Q: What does r2SCAN shifted to the HSE06 gap give for K3Sr2RhO6 (No. 12)?
A: The computed energy difference ΔE (absorption onset minus band gap) is 0.02 eV, the direct absorption onset at α = 10 μm⁻¹ is 1.71 eV, the α_direct at λ = 589 nm is 0.58 per μm and the photovoltaic efficiency limit of a 0.5 μm film from direct optical transitions is 20.6 %.

Q: What does r2SCAN shifted to the HSE06 gap give for RaAmO3 (R-3c)?
A: The computed energy difference ΔE (absorption onset minus band gap) is 0.39 eV, the direct absorption onset at α = 10 μm⁻¹ is 2.88 eV, the α_direct at λ = 589 nm is 0.00 per μm and the photovoltaic efficiency limit of a 0.5 μm film from direct optical transitions is 5.6 %.

Task: estimate the r2SCAN shifted to the HSE06 gap result for RbRu(SO4)2 (No. 12).
Answer: computed energy difference ΔE (absorption onset minus band gap) 0.40 eV, direct absorption onset at α = 10 μm⁻¹ 3.49 eV, α_direct at λ = 589 nm 0.00 per μm and photovoltaic efficiency limit of a 0.5 μm film from direct optical transitions 3.2 %

Task: estimate the r2SCAN shifted to the HSE06 gap result for SrLaO2(O2) (No. 8).
Answer: computed energy difference ΔE (absorption onset minus band gap) 0.32 eV, direct absorption onset at α = 10 μm⁻¹ 2.16 eV, α_direct at λ = 589 nm 2.8 per μm and photovoltaic efficiency limit of a 0.5 μm film from direct optical transitions 17.0 %

Q: What does r2SCAN+rVV10 shifted to the HSE06 gap give for CsKGeBr4 (No. 107)?
A: The computed energy difference ΔE (absorption onset minus band gap) is 0.00 eV, the α_direct at λ = 589 nm is 11 per μm and the photovoltaic efficiency limit of a 0.5 μm film from direct optical transitions is 29.3 %.

Task: estimate the r2SCAN+rVV10 shifted to the HSE06 gap result for Tl9SmTe6 (No. 87) (remark: 4f levels left out).
Answer: computed energy difference ΔE (absorption onset minus band gap) 0.68 eV, direct absorption onset at α = 10 μm⁻¹ 1.68 eV, α_direct at λ = 589 nm 44 per μm and photovoltaic efficiency limit of a 0.5 μm film from direct optical transitions 13.9 %

Q: What does r2SCAN+rVV10 shifted to the HSE06 gap give for KCdPuTe3 (No. 63)?
A: The computed energy difference ΔE (absorption onset minus band gap) is 0.47 eV, the direct absorption onset at α = 10 μm⁻¹ is 2.37 eV, the α_direct at λ = 589 nm is 0.63 per μm and the photovoltaic efficiency limit of a 0.5 μm film from direct optical transitions is 15.2 %.

Task: estimate the r2SCAN shifted to the HSE06 gap+SOC result for Rb2Y2Te3S (No. 156).
Answer: computed energy difference ΔE (absorption onset minus band gap) 1.03 eV, direct absorption onset at α = 10 μm⁻¹ 2.72 eV, α_direct at λ = 589 nm 0.00 per μm and photovoltaic efficiency limit of a 0.5 μm film from direct optical transitions 6.3 %

Task: estimate the r2SCAN shifted to the HSE06 gap result for CaCd2P2 (No. 164).
Answer: computed energy difference ΔE (absorption onset minus band gap) 0.06 eV, direct absorption onset at α = 10 μm⁻¹ 2.46 eV, α_direct at λ = 589 nm 5.6 per μm and photovoltaic efficiency limit of a 0.5 μm film from direct optical transitions 28.1 %

Task: estimate the r2SCAN shifted to the HSE06 gap result for Ag8SiSe6 (Pmn21).
Answer: computed energy difference ΔE (absorption onset minus band gap) 0.08 eV, direct absorption onset at α = 10 μm⁻¹ 2.58 eV, α_direct at λ = 589 nm 6.8 per μm and photovoltaic efficiency limit of a 0.5 μm film from direct optical transitions 28.1 %

Q: What does r2SCAN+rVV10 shifted to the HSE06 gap give for KTcBr5 (No. 2)?
A: The computed energy difference ΔE (absorption onset minus band gap) is 0.32 eV, the direct absorption onset at α = 10 μm⁻¹ is 2.47 eV, the α_direct at λ = 589 nm is 0.89 per μm and the photovoltaic efficiency limit of a 0.5 μm film from direct optical transitions is 18.4 %.

Q: What does r2SCAN+rVV10 shifted to the HSE06 gap give for LaBiOTe2 (P4/nmm)?
A: The computed energy difference ΔE (absorption onset minus band gap) is 0.01 eV, the direct absorption onset at α = 10 μm⁻¹ is 0.99 eV, the α_direct at λ = 589 nm is 57 per μm and the photovoltaic efficiency limit of a 0.5 μm film from direct optical transitions is 30.2 %.